Calculated properties

- tetragonal Rh₂FeV (space group P4/mmm): r2SCAN mean Bader basin volume V_Bader of V 9.6 Å^3, mean Bader basin volume V_Bader of Fe 10.9 Å^3, mean Bader basin volume V_Bader of Rh 16.4 Å^3